Simulation summary

[r²SCAN+rVV10 with HSE06 band edges] C2H9BKN (space group No. 14), substitutional sulfur on the nitrogen site, in equilibrium with the host's decomposition products: defect formation energy at the valence band maximum (q = 0) = 3.55 eV, defect formation energy at the valence band maximum (q = -1) = 6.65 eV
[r²SCAN with HSE06 band edges] Ti2Ni2AlBi (space group No. 122), substitutional tellurium on the bismuth site, in the growth limit that most favours this defect: defect formation energy at the valence band maximum (q = +1) = -0.16 eV, defect formation energy at the valence band maximum (q = 0) = 0.49 eV
[r²SCAN with HSE06 band edges] BiB3O6 (space group Pca21), Si on B's site, site 4a at 0.07 0.67 0.55, in the growth that favours it most (remark: further charges may be stable): defect formation energy at the valence band maximum (q = +1) = -1.63 eV, defect formation energy at the valence band maximum (q = 0) = 2.92 eV, defect formation energy at the valence band maximum (q = -1) = 8.36 eV
[r²SCAN with HSE06 band edges] high-temperature barium germanate, substitutional arsenic on the germanium site, in the growth limit that most favours this defect: defect formation energy at the valence band maximum (q = +1) = -2.41 eV, defect formation energy at the valence band maximum (q = -1) = 5.13 eV
[r²SCAN+rVV10 with HSE06 band edges] Ga3AlSb4 (space group No. 215), substitutional silicon on the aluminum site, in the growth limit that most favours this defect (remark: further charges may be stable): defect formation energy at the valence band maximum (q = +1) = 0.18 eV, defect formation energy at the valence band maximum (q = 0) = 1.23 eV
[r²SCAN with HSE06 band edges] Mg6Se5S (space group No. 12), sulfur vacancy, in the growth limit that most favours this defect (remark: further charges may be stable): defect formation energy at the valence band maximum (q = +2) = -2.82 eV, defect formation energy at the valence band maximum (q = +1) = -0.72 eV, defect formation energy at the valence band maximum (q = 0) = 1.56 eV
[r²SCAN with HSE06 band edges] zinc diselenite (ZnSe2O5) (space group No. 60), substitutional aluminum on the zinc site, in equilibrium with the host's decomposition products: defect formation energy at the valence band maximum (q = 0) = 1.38 eV, defect formation energy at the valence band maximum (q = -1) = 4.49 eV
[r²SCAN with HSE06 band edges] Ca2ZnO3 (space group No. 36), oxygen vacancy, at (0, 0.37, 0.05) on Wyckoff site 4a, growth optimized to form this defect (remark: further charges may be stable): defect formation energy at the valence band maximum (q = +2) = -3.39 eV, defect formation energy at the valence band maximum (q = +1) = -0.94 eV, defect formation energy at the valence band maximum (q = 0) = 1.53 eV
[r²SCAN with HSE06 band edges] LaSeF (space group P63/mmc), La vacancy, in the growth that favours it most: defect formation energy at the valence band maximum (q = +3) = 3.39 eV, defect formation energy at the valence band maximum (q = +2) = 2.74 eV, defect formation energy at the valence band maximum (q = +1) = 2.84 eV, defect formation energy at the valence band maximum (q = 0) = 4.46 eV, defect formation energy at the valence band maximum (q = -1) = 5.31 eV, defect formation energy at the valence band maximum (q = -3) = 6.75 eV
[r²SCAN with HSE06 band edges] Y3AlO6 (space group Cmc21), interstitial O, in the growth that favours it most: defect formation energy at the valence band maximum (q = +1) = 1.80 eV, defect formation energy at the valence band maximum (q = 0) = 2.74 eV, defect formation energy at the valence band maximum (q = -1) = 5.25 eV, defect formation energy at the valence band maximum (q = -2) = 7.52 eV
[r²SCAN+rVV10 with HSE06 band edges] Sr2AlGeP (space group No. 11), strontium vacancy, crystallographic site 2e at (0.18, 0.25, 0.4), synthesis conditions most favoring the defect: defect formation energy at the valence band maximum (q = +2) = 3.86 eV, defect formation energy at the valence band maximum (q = 0) = 3.46 eV, defect formation energy at the valence band maximum (q = -2) = 3.85 eV
[r²SCAN with HSE06 band edges] Ti3Sn7O20 (space group No. 65), tin antisite on the titanium site, at (0, 0, 0) on Wyckoff site 2a, growth optimized to form this defect (remark: Its formation energy is below zero at every Fermi level, so either the crystal takes up this defect in bulk, or a competing phase that would limit it isn't listed): defect formation energy at the valence band maximum (q = 0) = -0.25 eV
[r²SCAN with HSE06 band edges] AgGaSiS4 (space group I-4), Sn on Ga's site, in the growth that favours it most: defect formation energy at the valence band maximum (q = +1) = -1.02 eV, defect formation energy at the valence band maximum (q = 0) = 1.06 eV, defect formation energy at the valence band maximum (q = -1) = 3.28 eV
[r²SCAN+rVV10 with HSE06 band edges] AgGaSiSe4 (space group I-4), Si on Ga's site, in the growth that favours it most (remark: further charges may be stable): defect formation energy at the valence band maximum (q = +1) = -0.59 eV, defect formation energy at the valence band maximum (q = -1) = 3.36 eV
[r²SCAN with HSE06 band edges] Li4SrP2 (space group No. 166), phosphorus vacancy, in the growth limit that most favours this defect (remark: further charges may be stable): defect formation energy at the valence band maximum (q = +3) = -0.98 eV, defect formation energy at the valence band maximum (q = +2) = -1.22 eV, defect formation energy at the valence band maximum (q = +1) = -0.69 eV, defect formation energy at the valence band maximum (q = 0) = 0.93 eV
[r²SCAN with HSE06 band edges] CaIn2P2 (space group No. 194), substitutional sulfur on the phosphorus site, in the growth limit that most favours this defect: defect formation energy at the valence band maximum (q = +1) = 0.89 eV, defect formation energy at the valence band maximum (q = -1) = 2.87 eV
[r²SCAN with HSE06 band edges] Mg2Te2O7 (space group No. 8), oxygen vacancy, Wyckoff site 4b, x = 0.39, y = 0.19, z = 0.68, at equilibrium with the host's decomposition phases (remark: further charges may be stable; From another starting structure this defect rearranged the whole cell, so a lower form exists, its energies are upper limits, and its levels may be wrong): defect formation energy at the valence band maximum (q = +2) = -2.82 eV, defect formation energy at the valence band maximum (q = +1) = -0.58 eV, defect formation energy at the valence band maximum (q = 0) = 0.84 eV
[r²SCAN with HSE06 band edges] Ga7AlP8 (space group No. 216), substitutional promethium on the gallium site, 24g site at (0.0, 0.25, 0.25), under growth conditions most favorable to the defect (remark: further charges may be stable): defect formation energy at the valence band maximum (q = 0) = 2.71 eV, defect formation energy at the valence band maximum (q = -1) = 5.18 eV
[r²SCAN with HSE06 band edges] double perovskite strontium magnesium tungstate (space group No. 87), oxygen vacancy, Wyckoff position 8h (0.22, 0.29, 0), at the chemical potential limit most favourable to the defect (remark: further charges may be stable): defect formation energy at the valence band maximum (q = +2) = -5.10 eV, defect formation energy at the valence band maximum (q = +1) = -1.64 eV, defect formation energy at the valence band maximum (q = 0) = 2.29 eV
[r²SCAN+rVV10 with HSE06 band edges] InAl2As3 (space group No. 9), substitutional carbon on the arsenic site, at (0.13, 0.26, 0.87) on Wyckoff site 4a, growth optimized to form this defect: defect formation energy at the valence band maximum (q = 0) = 2.34 eV, defect formation energy at the valence band maximum (q = -1) = 2.38 eV
[r²SCAN with HSE06 band edges] AlGeP (space group P3m1), interstitial H, in the growth that favours it most: defect formation energy at the valence band maximum (q = +1) = 1.13 eV, defect formation energy at the valence band maximum (q = -1) = 2.25 eV
[r²SCAN+rVV10 with HSE06 band edges] AgMg2InSe4 (space group No. 121), substitutional samarium on the silver site, in the growth limit that most favours this defect (remark: further charges may be stable): defect formation energy at the valence band maximum (q = +2) = -0.24 eV, defect formation energy at the valence band maximum (q = 0) = 3.37 eV
[r²SCAN with HSE06 band edges] Sm2CoScO6 (space group No. 14), oxygen self-interstitial, in the growth limit that most favours this defect (remark: further charges may be stable): defect formation energy at the valence band maximum (q = 0) = 2.75 eV, defect formation energy at the valence band maximum (q = -1) = 5.91 eV, defect formation energy at the valence band maximum (q = -2) = 8.94 eV